KCa(CO3)F (P-6m2), electrons by r²SCAN + spin-orbit coupling -> absolute Seebeck coefficient S(T = 600 K) at doping level N = 1e+18 cm⁻³ -521 μV/K, absolute Seebeck coefficient S(T = 600 K) at doping level N = 1e+19 cm⁻³ -325 μV/K, absolute Seebeck coefficient S(T = 600 K) at doping level N = 1e+20 cm⁻³ -144 μV/K
ordered LaIn1.5Ga0.5 (Pmm2) by r2SCAN meta-GGA -> number of 5d electrons per lanthanum atom in filled states 2.0, occupied La 5d band centre relative to EF -1.56 eV, number of 4f electrons per lanthanum atom in filled states 0.1, occupied La 4f band centre relative to EF -1.25 eV, number of 5s electrons per indium atom in filled states 1.0, occupied In 5s band centre relative to EF -6.08 eV
Ag1 Bi2 Pt1 (P-3m1) by r²SCAN+rVV10 -> compression modulus 86 GPa
Ir1 Rh5 V6 (C2/m) by r2SCAN meta-GGA -> worst-axis ρ0λ 34.9 ×10⁻¹⁶ Ω m², current spin polarization 1 %
MoIn2SbO8 (Cmmm) by DFT (PBEsol) -> volume 12.2 Å^3/atom
O8 Pb1 Sr6 (Fm-3m) by r²SCANh -> calculated Eg 2.77 eV
Al1 Ba1 Bi2 Li1 (I-4m2) by r2SCAN meta-GGA -> unit-cell parameter a 4.500 Å, c lattice constant 14.75 Å, ρ_calc 6.552 g/cc, nearest-neighbor distance averaged over all atoms 3.021 Å
C1 P1 Sb2 Ti4 (P-3m1) by r2SCAN meta-GGA -> optical dielectric constant (real part, 633 nm) -2.9, Im(ε) at 633 nm 17
Be4B (P4/nmm) by BEEF-vdW -> unit-cell parameter a 3.342 Å, c lattice constant 7.022 Å; vs expt.: a = 3.365, c = 7.05 Å (tetragonal)
Mg1 Ru1 Sm4 (F-43m) by r2SCAN meta-GGA (remark: 4f moments left out) -> magnetization M 0.00 μB per atom
K2AgVS4 (Fddd) by r²SCAN + spin-orbit coupling -> σ/τ (undoped, 900 K) 0.0011 ×10¹⁸ per Ω m s
KFe(SO5)(SO4) (P21/m) by r²SCAN+U shifted to the HSE06 gap -> n∞ 1.67, high-frequency dielectric constant ε∞ 2.80, n at 589 nm 1.74, static electronic birefringence 0.151, Δn at 589 nm 0.257, Abbe number 6.3
Cu3 O4 Sn1 (Pnnm) by r²SCAN+rVV10 -> volume 12.3 Å^3/atom
ordered Sb2Se1.5S1.5 (P21/m), 121Sb Mössbauer spectrum by r²SCAN+rVV10 -> ⟨δ⟩ relative to InSb -6.03 mm/s
AlWO3 (R-3) by r2SCAN meta-GGA -> compression modulus 277 GPa
Au1 Ca2 Sn1 (P4/mmm) by r2SCAN meta-GGA -> main component Vzz of the EFG tensor at Ca -0.66 ×10²¹ V/m², asymmetry parameter of the electric field gradient at Ca 0.00, Ca quadrupolar coupling constant CQ (absolute value) 0.653 MHz, highest nuclear quadrupole resonance frequency of calcium 0.140 MHz, main component Vzz of the EFG tensor at Sn -22.4 ×10²¹ V/m², asymmetry parameter of the electric field gradient at Sn 0.00